DFT results

Na$_{2}$CuAs (space group Cmcm, orthorhombic)
functional: r2SCAN+rVV10
unit cell volume (Z = 4): 323.8 Å³
volume per atom: 20.24 Å³

ScIn$_{4}$AlN$_{6}$ (space group Pm, monoclinic)
functional: GGA-PBEsol
unit cell volume (12 atoms): 140.3 Å³

RuCuGa (space group P4/nmm, tetragonal)
functional: MS-B86bl
unit cell volume: 78.55 Å³
number of atoms in the cell: 6

Nb$_{2}$AlSn$_{3}$ (space group Fdd2, orthorhombic)
functional: GGA-PBEsol
conventional cell volume (48 atoms): 1025 Å³

Zn$_{3}$O (space group Cmcm, orthorhombic)
functional: r²SCAN
unit cell volume (16 atoms): 239.8 Å³
volume per atom: 14.99 Å³

Mg$_{3}$Cu$_{4}$In (space group I4/mmm, tetragonal)
functional: LDA
cell volume V: 238.6 Å³
number of formula units Z: 2

Na$_{12}$Co$_{4}$NbO$_{4}$(CO$_{3}$)$_{4}$(PO$_{4}$)$_{3}$ (space group P1, triclinic)
functional: HSE06
unit-cell volume (Z = 1): 626.6 Å³
volume per atom: 12.05 Å³

WRu2Li (space group Fm-3m)
functional: r²SCAN
volume of the unit cell: 216.2 Å³
number of atoms in the cell: 16

ZnSc$_{2}$In (space group Pmmm, orthorhombic)
functional: HSE06
cell volume V (Z = 1): 82.04 Å³
volume per atom: 20.51 Å³

ScCu$_{2}$GaO$_{4}$ (space group P$\bar{3}$m1, trigonal)
functional: r²SCAN
cell volume V: 95.24 Å³
number of formula units Z: 1
volume per atom: 11.91 Å³

InAu2Sb (space group P1)
functional: r²SCAN
unit-cell volume: 88.25 Å³
number of atoms in the cell: 4

LiYTe2 (space group R-3m)
functional: r2SCAN+rVV10
volume of the conventional unit cell (hexagonal axes): 342.1 Å³
number of atoms in the cell: 12

Hf$_{3}$TiPt$_{6}$ (space group Amm2, orthorhombic)
functional: SG4
unit cell volume: 335.3 Å³
number of formula units Z: 2

Ti$_{2}$Co (space group I4/mmm, tetragonal)
functional: r²SCAN
volume of the conventional unit cell: 86.64 Å³
number of formula units Z: 2

BaYFeO4 (space group Pnma)
functional: r2SCAN+U
unit cell volume: 770.6 Å³
number of formula units Z: 8

BaAlGe (space group P$\bar{6}$m2, hexagonal)
functional: r²SCAN
unit cell volume (Z = 1): 85.41 Å³

rhombohedral germanium monotelluride
functional: MACE-MPA-0 (machine-learned potential)
cell volume (hexagonal axes): 171.5 Å³
number of atoms in the cell: 6

Os$_{2}$Al$_{3}$ (space group I4/mmm, tetragonal)
functional: PET-MAD-S 1.6 (machine-learned potential)
conventional cell volume: 136.8 Å³
number of atoms in the cell: 10

HfZr$_{2}$TiO$_{8}$ (space group Amm2, orthorhombic)
functional: GGA-PBEsol
unit-cell volume: 256.9 Å³
number of formula units Z: 2
volume per atom: 10.70 Å³

NaMg3Si4O11F (space group C2)
functional: r²SCAN
volume of the conventional unit cell (Z = 4): 894.4 Å³
volume per atom: 11.18 Å³

TaAu$_{5}$ (space group C2/m, monoclinic)
functional: r2SCAN+rVV10
cell volume V (Z = 2): 208.0 Å³

AgGaP$_{2}$Se$_{4}$S$_{2}$ (space group C2, monoclinic)
functional: rev-vdW-DF2
unit cell volume (Z = 2): 455.5 Å³
volume per atom: 22.78 Å³

Na7Nb8O24 (space group R3)
functional: r²SCAN
cell volume (hexagonal axes, 117 atoms): 1439 Å³

SrSnTe2 (space group P4/mmm)
functional: PET-OMAD-S (machine-learned potential)
cell volume (4 atoms): 134.8 Å³

RbCaCl$_{3}$ (rubidium calcium chloride) (space group P4/mbm, tetragonal)
functional: r²SCAN
unit-cell volume: 302.0 Å³
number of atoms in the cell: 10

TiWTaC$_{3}$ (space group P3m1, trigonal)
functional: GGA-PBEsol
unit cell volume: 62.23 Å³
number of atoms in the cell: 6

ScSbSeTe$_{2}$ (space group Imm2, orthorhombic)
functional: PET-OMat-S (machine-learned potential)
volume of the unit cell: 581.6 Å³
number of atoms in the cell: 20

BAl3N2As2 (space group Cm)
functional: GGA-PBEsol
unit cell volume: 222.9 Å³
number of atoms in the cell: 16
volume per atom: 13.93 Å³

K2Tc3S6 (space group C2/c)
functional: r2SCAN+rVV10
unit cell volume: 1872 Å³
number of formula units Z: 8

Li$_{2}$CaPbO$_{4}$ (space group I$\bar{4}$2m, tetragonal)
functional: MACE-MPA-0 (machine-learned potential)
unit-cell volume: 208.6 Å³
number of atoms in the cell: 16

In$_{4}$PAs$_{2}$Sb (space group P$\bar{4}$m2, tetragonal)
functional: LDA
cell volume V: 227.0 Å³
number of formula units Z: 1
volume per atom: 28.37 Å³

F6RbVZn (space group No. 74)
functional: r2SCAN+U
cell volume V: 555.1 Å³
number of atoms in the cell: 36